monoclinic LiMnGeF₇ in P2, no. 3; r²SCAN+rVV10 (remark: the magnetic order is undecided); largest local moment 4.19 μB; net magnetization 0.00 T; energy of the lowest non-ferromagnetic order relative to the ferromagnetic state -11 meV per magnetic atom